{"formula": "orthorhombic GaPt2CaSr", "sg": "Imm2, no. 44", "xc": "r²SCAN", "volume of the unit cell [Å³]": 224.3, "number of atoms in the cell": 10, "volume per atom [Å³]": 22.43}
{"formula": "cubic Ge3Sn", "sg": "Fm-3m, no. 225", "xc": "WC", "cell volume [Å³]": 325.3, "number of atoms in the cell": 16}
{"formula": "Fe2B", "sg": "C2/m", "xc": "SevenNet-0 (machine-learned potential)", "cell volume (12 atoms) [Å³]": 109.8}
{"formula": "monoclinic Sn3TaSe8", "sg": "C2/m, no. 12", "xc": "r2SCAN+D3(BJ)", "cell volume (Z = 2) [Å³]": 623.2}
{"formula": "monoclinic MoNb2ZrN4", "sg": "Cm, no. 8", "xc": "GGA-PBE", "unit cell volume (Z = 2) [Å³]": 176.9, "volume per atom [Å³]": 11.06}
{"formula": "rock-salt ZrN", "sg": "Fm-3m, no. 225", "xc": "PW91", "unit cell volume [Å³]": 97.60, "number of atoms in the cell": 8}
{"formula": "monoclinic PmSeO3F", "sg": "P2_1/m, no. 11", "xc": "r²SCAN", "unit cell volume [Å³]": 217.6, "number of atoms in the cell": 12}
{"formula": "Zr6Co5Bi6", "sg": "Pmm2", "xc": "r²SCAN", "cell volume [Å³]": 351.2, "number of formula units Z": 1, "volume per atom [Å³]": 20.66}
{"formula": "La2IrO6", "sg": "P21/c", "xc": "r²SCAN", "unit cell volume [Å³]": 264.1, "number of atoms in the cell": 18, "volume per atom [Å³]": 14.67}
{"formula": "BeZn3Se3Te", "sg": "Pmm2", "xc": "HISS", "volume of the unit cell (8 atoms) [Å³]": 180.4}
{"formula": "α-Ge3N4", "xc": "HSE", "cell volume V (28 atoms) [Å³]": 346.4}
{"formula": "tetragonal Li2RbSeCl", "sg": "I4mm, no. 107", "xc": "vdW-DF2", "unit-cell volume [Å³]": 253.6, "number of formula units Z": 2, "volume per atom [Å³]": 25.36}
{"formula": "tetragonal Ni5PdPt4", "sg": "P4/mmm, no. 123", "xc": "GGA-PBEsol", "unit cell volume (10 atoms) [Å³]": 128.0, "volume per atom [Å³]": 12.80}
{"formula": "trigonal V2MnBaO8", "sg": "P-3, no. 147", "xc": "r2SCAN+U", "unit cell volume (Z = 1) [Å³]": 168.5}
{"formula": "orthorhombic Ga2Mg2Se5", "sg": "Imm2, no. 44", "xc": "r²SCAN", "cell volume V [Å³]": 470.3, "number of atoms in the cell": 18, "volume per atom [Å³]": 26.13}
{"formula": "BaSrAg2Ga2", "sg": "P-3m1", "xc": "HSE", "unit cell volume [Å³]": 169.6, "number of formula units Z": 1}